DFT results

Task: estimate the DFT (r2SCAN) result for rhombohedral Ti(SO4)2 (R3).
Answer: volume 13.4 Å^3/atom

Q: What does DFT (r2SCAN) give for monoclinic OsSbS (P21/c)?
A: The volume is 18.7 Å^3/atom.